Simulation summary

MACE-MPA-0 (machine-learned potential) predicts that Si2ZrTiO8 (Pmm2, no. 25) has a cell volume of 138.7 Å³ and a number of formula units Z of 1. r2SCAN+D4 predicts that SrCd2O3 (Immm, no. 71) has a cell volume (Z = 2) of 177.5 Å³. MS-PBEl gives Mo2PtRh (Cmmm, no. 65) a cell volume (8 atoms) of 117.5 Å³. r2SCAN+rVV10 predicts that Sc4As2S3 (Cm, no. 8) has a cell volume of 379.8 Å³ and a number of atoms in the cell of 18. HSE06 predicts that SrTe2 (C2/c) has a cell volume (12 atoms) of 441.5 Å³ and a volume per atom of 36.79 Å³. PET-OMat-S (machine-learned potential) gives VMo (Pm-3m) a cell volume (2 atoms) of 28.94 Å³ and a volume per atom of 14.47 Å³. PBEsol predicts that NbPb2 (Fddd, no. 70) has a cell volume (Z = 16) of 1134 Å³. PBEsol+D3 gives Ga2GeSe (I-42d, no. 122) a cell volume of 374.3 Å³ and a number of formula units Z of 4. r²SCAN predicts that TaMo2Sb (P4/nmm) has a cell volume (Z = 2) of 153.5 Å³. r²SCAN predicts that NiAs-type MnBi has a cell volume of 97.40 Å³, a number of atoms in the cell of 4 and a volume per atom of 24.35 Å³. PBEsol gives AgIn8 (I4/mmm, no. 139) a cell volume (Z = 2) of 435.6 Å³. MACE-MPA-0 (machine-learned potential) predicts that MgScGa2 (P4/mmm, no. 123) has a cell volume of 74.05 Å³ and a number of formula units Z of 1. SevenNet-0 (machine-learned potential) predicts that CaBeSi2N4 (I-4) has a cell volume of 169.9 Å³ and a number of atoms in the cell of 16. r²SCAN predicts that SrCa2Al (P4mm, no. 99) has a cell volume (Z = 1) of 147.6 Å³ and a volume per atom of 36.90 Å³. r²SCAN predicts that La2Cu2Ga (Immm) has a cell volume of 219.6 Å³, a number of atoms in the cell of 10 and a volume per atom of 21.96 Å³. r2SCAN+rVV10 gives Sr2NbO4 (Cmce, no. 64) a cell volume of 405.4 Å³ and a number of formula units Z of 4.